Simulation summary

Task: estimate the r²SCAN+rVV10 result for Eu2SeAt2 in R-3m, No. 166.
Answer: E_form -1.87 eV per atom

Q: What does SCAN give for Mg2ZnS3 in P-3m1 (remark: doubtful: it includes the strain energy of another functional's geometry)?
A: The E_form is -1.33 eV per atom.

Task: estimate the DFT (r2SCAN) result for Sr2Au3Ga4Sb in P-4m2.
Answer: E_form -0.59 eV per atom

Measurements on SiC (F-43m) find a formation enthalpy of -0.332 eV/atom (3C).
Task: estimate the r²SCAN+rVV10 result for 3C-silicon carbide.
Answer: E_form -0.32 eV per atom